DFT results

At the r2SCAN+rVV10 level, AcKRb2Cl6 (P2_1/c) shows an electrons per atom (filled shells, Rb 4p) of 6.0, a band centre from the valence band top (filled shells, Rb 4p) of -8.11 eV, an electrons per atom (filled shells, K 3p) of 6.0, a band centre from the valence band top (filled shells, K 3p) of -10.61 eV, an electrons per atom (filled shells, Ac 6d) of 1.6 and an electrons per atom (filled shells, Ac 5f) of 0.5.

At the DFT (r2SCAN) level, Rh4RuFeSc2B2 (P4/mbm) shows an electrons per atom (filled shells, Rh 4d) of 8.3, a band centre from the Fermi level (filled shells, Rh 4d) of -3.09 eV, an electrons per atom (filled shells, B 2p) of 2.5 and a band centre from the Fermi level (filled shells, B 2p) of -4.35 eV.